Calculated properties

Task: estimate the SevenNet-0 (machine-learned potential) result for In3IrO (space group R-3c).
Answer: cell volume (hexagonal axes) 540.5 Å³ and number of atoms in the cell 30

Task: estimate the optPBE-vdW result for AlC2Ta2Ti (space group P63/mmc).
Answer: unit cell volume (Z = 2) 158.1 Å³

Task: estimate the r²SCAN result for AlBO5Zn2 (space group Pbam).
Answer: unit cell volume 329.8 Å³ and number of atoms in the cell 36

Q: What does r²SCAN give for L12 Au3Pt?
A: The unit cell volume (4 atoms) is 67.64 Å³.

Task: estimate the r²SCAN result for F4LaO2Ta (space group P63/m).
Answer: cell volume V 695.0 Å³ and number of formula units Z 6

Q: What does r2SCAN+rVV10 give for I3La8Ru4 (space group R-3m)?
A: The unit-cell volume (hexagonal axes, 45 atoms) is 1484 Å³.

Task: estimate the r²SCAN result for reznitskyite (CaFMgO4V).
Answer: volume of the conventional unit cell (32 atoms) 394.6 Å³ and volume per atom 12.33 Å³

Task: estimate the r²SCAN result for Al4FeRu3 (space group Im-3m).
Answer: unit cell volume 209.9 Å³, number of formula units Z 2 and volume per atom 13.12 Å³

Task: estimate the PBE result for Co3In3Tl4 (space group Im-3m).
Answer: unit cell volume (Z = 4) 884.8 Å³ and volume per atom 22.12 Å³

Task: estimate the PET-OMat-S+D3(BJ) (machine-learned potential) result for CdCu4Se8Si2Zn (space group Pm).
Answer: unit-cell volume 343.5 Å³ and number of formula units Z 1

Q: What does PBEsol give for AlIrLiTa (space group F-43m)?
A: The volume of the conventional unit cell (16 atoms) is 227.8 Å³.

Task: estimate the r²SCAN result for AlNdO12Pb2SrTi3 (space group C2/c).
Answer: unit cell volume (80 atoms) 938.4 Å³ and volume per atom 11.73 Å³